- Y<sub>2</sub>LaNa<sub>3</sub>Se<sub>6</sub> (space group C2/m, monoclinic): r2SCAN+rVV10 distance between the nearest yttrium and selenium atoms 2.88 Å, distance between the nearest sodium and selenium atoms 2.95 Å, distance between the nearest lanthanum and selenium atoms 2.98 Å
- AcTeCl (space group Pnma, orthorhombic): r2SCAN+rVV10 distance between the nearest actinium and chlorine atoms 3.09 Å, distance between the nearest actinium and tellurium atoms 3.40 Å
- Ni<sub>2</sub>Ag<sub>3</sub>F<sub>7</sub> (space group I4/mmm, tetragonal): r2SCAN+U distance between the nearest nickel and fluorine atoms 1.97 Å, distance between the nearest silver and fluorine atoms 2.28 Å
- CaZn3 (space group Cmcm): DFT (r2SCAN) NN Zn–Zn separation 2.57 Å, distance between the nearest calcium and zinc atoms 2.94 Å
- Ga<sub>2</sub>CuRh<sub>4</sub>Ni (space group P4/mmm, tetragonal): DFT (r2SCAN) distance between the nearest nickel and rhodium atoms 2.56 Å, distance between the nearest rhodium and gallium atoms 2.56 Å, distance between the nearest rhodium and copper atoms 2.58 Å
- ZnMn<sub>2</sub> (space group I4/mmm, tetragonal): DFT (r2SCAN) NN Mn–Mn separation 2.64 Å, distance between the nearest manganese and zinc atoms 2.65 Å
- MgSc<sub>4</sub>C<sub>2</sub>Sb (space group P-6m2, hexagonal): DFT (r2SCAN) distance between the nearest scandium and carbon atoms 2.28 Å, distance between the nearest scandium and antimony atoms 3.08 Å, NN Mg–Mg separation 3.37 Å
- EuBe2P2 (space group P-3m1): DFT (r2SCAN) distance between the nearest beryllium and phosphorus atoms 2.24 Å, distance between the nearest europium and phosphorus atoms 2.93 Å
- Nb<sub>2</sub>TaSe<sub>2</sub>S<sub>4</sub> (space group P3m1, trigonal): r2SCAN+rVV10 distance between the nearest niobium and sulfur atoms 2.49 Å, distance between the nearest tantalum and selenium atoms 2.58 Å
- Cu<sub>2</sub>Rb<sub>3</sub>Br<sub>2</sub>Cl<sub>5</sub> (space group I4/mmm, tetragonal): r2SCAN+U+rVV10 distance between the nearest copper and chlorine atoms 2.37 Å, distance between the nearest copper and bromine atoms 2.48 Å, distance between the nearest rubidium and chlorine atoms 3.29 Å
- Cu<sub>2</sub>Ni<sub>2</sub>Sr<sub>3</sub>Sb<sub>4</sub> (space group P-3m1, trigonal): r2SCAN+rVV10 distance between the nearest nickel and antimony atoms 2.46 Å, distance between the nearest copper and antimony atoms 2.53 Å, distance between the nearest strontium and antimony atoms 3.34 Å
- Tl2FeF6 (space group P-1): r2SCAN+U distance between the nearest iron and fluorine atoms 1.93 Å, distance between the nearest thallium and fluorine atoms 2.35 Å
- MnNb<sub>2</sub>B<sub>2</sub> (space group Immm, orthorhombic): DFT (r2SCAN) NN B–B separation 1.83 Å, distance between the nearest manganese and boron atoms 2.21 Å, distance between the nearest niobium and boron atoms 2.42 Å
- Al<sub>4</sub>Ga<sub>3</sub>Ba<sub>2</sub>Si (space group P-4m2, tetragonal): DFT (r2SCAN) distance between the nearest aluminum and silicon atoms 2.63 Å, distance between the nearest gallium and aluminum atoms 2.63 Å, distance between the nearest barium and gallium atoms 3.49 Å
- ZnCu<sub>2</sub>TeO<sub>6</sub> (space group C2/c, monoclinic): r2SCAN+U distance between the nearest copper and oxygen atoms 1.89 Å, distance between the nearest tellurium and oxygen atoms 1.91 Å, distance between the nearest zinc and oxygen atoms 1.93 Å
- CaLaRh2As2 (space group Imm2): DFT (r2SCAN) distance between the nearest rhodium and arsenic atoms 2.40 Å, distance between the nearest lanthanum and rhodium atoms 3.16 Å, distance between the nearest calcium and arsenic atoms 3.19 Å
- ordered Ge<sub>0.4375</sub>Si<sub>0.5625</sub> (space group Pm, monoclinic): DFT (r2SCAN) NN Si–Si separation 2.35 Å, distance between the nearest germanium and silicon atoms 2.38 Å
- Ag<sub>6</sub>YF<sub>12</sub> (space group R-3, rhombohedral): DFT (r2SCAN) distance between the nearest yttrium and fluorine atoms 2.17 Å, distance between the nearest silver and fluorine atoms 2.19 Å
- TaAg<sub>3</sub>Se<sub>2</sub>S<sub>2</sub> (space group Cmm2, orthorhombic): r2SCAN+rVV10 distance between the nearest tantalum and sulfur atoms 2.32 Å, distance between the nearest tantalum and selenium atoms 2.48 Å, distance between the nearest silver and sulfur atoms 2.51 Å
- Al<sub>7</sub>Ag<sub>4</sub> (space group Cm, monoclinic): DFT (r2SCAN) distance between the nearest silver and aluminum atoms 2.71 Å, NN Al–Al separation 2.75 Å
- EuBe3O4 (space group P-62c): DFT (r2SCAN) distance between the nearest beryllium and oxygen atoms 1.53 Å, distance between the nearest europium and oxygen atoms 2.64 Å
- Cu<sub>3</sub>La<sub>2</sub> (space group Cmce, orthorhombic): DFT (r2SCAN) NN Cu–Cu separation 2.53 Å, distance between the nearest lanthanum and copper atoms 3.05 Å
- ZnGeF4 (space group P-1): r2SCAN+rVV10 distance between the nearest germanium and fluorine atoms 1.86 Å, distance between the nearest zinc and fluorine atoms 1.89 Å
- AuAgSb<sub>4</sub> (space group P2<sub>1</sub>/c, monoclinic): r2SCAN+rVV10 distance between the nearest gold and antimony atoms 2.77 Å, distance between the nearest silver and antimony atoms 2.79 Å
- GaAgPdSc (space group F-43m, cubic): DFT (r2SCAN) distance between the nearest palladium and gallium atoms 2.79 Å, distance between the nearest scandium and silver atoms 2.79 Å, distance between the nearest scandium and palladium atoms 2.79 Å
- Ba2SrS3 (space group P-3m1): r2SCAN+rVV10 distance between the nearest strontium and sulfur atoms 3.06 Å, distance between the nearest barium and sulfur atoms 3.17 Å
- Ca4Mg3Ga (space group P4/mmm): DFT (r2SCAN) distance between the nearest calcium and gallium atoms 3.20 Å, distance between the nearest calcium and magnesium atoms 3.41 Å
- HgNaFrF<sub>6</sub> (space group P312, trigonal): DFT (r2SCAN) distance between the nearest mercury and fluorine atoms 2.08 Å, distance between the nearest sodium and fluorine atoms 2.31 Å, distance between the nearest francium and fluorine atoms 3.04 Å
- SnCa<sub>2</sub>Rb<sub>3</sub>Cl<sub>9</sub> (space group P-3m1, trigonal): r2SCAN+rVV10 distance between the nearest calcium and chlorine atoms 2.67 Å, distance between the nearest tin and chlorine atoms 2.76 Å, distance between the nearest rubidium and chlorine atoms 3.81 Å
- FeMoP (space group P2<sub>1</sub>/m, monoclinic): DFT (r2SCAN) distance between the nearest iron and phosphorus atoms 2.18 Å, distance between the nearest molybdenum and phosphorus atoms 2.38 Å
- NpAgNa<sub>2</sub>S<sub>4</sub> (space group P2/m, monoclinic): DFT (r2SCAN) distance between the nearest silver and sulfur atoms 2.60 Å, distance between the nearest neptunium and sulfur atoms 2.60 Å, distance between the nearest sodium and sulfur atoms 2.85 Å
- In<sub>5</sub>S<sub>7</sub> (space group C2/m, monoclinic): DFT (r2SCAN) distance between the nearest indium and sulfur atoms 2.48 Å